Simulation summary

formula; space group; theory; result
Ag2Au4Zn; Cmmm; r²SCAN; "unscreened plasma energy of free electrons 7.75 eV; least unscreened plasma energy over polarisations 6.75 eV; plasmonic quality −ε1/ε2 at 633 nm 3.7; sunlight absorbed by an opaque piece 18 %; daylight through a 10 nm film 47 %; width of hyperbolic range 0.00 eV"
Cu8Zn; I4/mmm; r²SCAN; "unscreened plasma energy of free electrons 8.46 eV; least unscreened plasma energy over polarisations 8.28 eV; lowest plasmon 10.39 eV; plasmonic quality −ε1/ε2 at 633 nm 2.4; sunlight absorbed by an opaque piece 17 %; daylight through a 10 nm film 44 %"